Computed values

Crystal; Space group; Functional; Result
CeAlSi2; P-3m1; r²SCAN; D_calc 4.45 g/cm3
orthorhombic Ga2PdHo; Cmcm; r²SCAN; "D_calc 9.45 g/cm3; decomposition energy ΔE_d (compound minus competing phases) -32 meV per atom; DOS(E_F) 0.37 per eV per atom"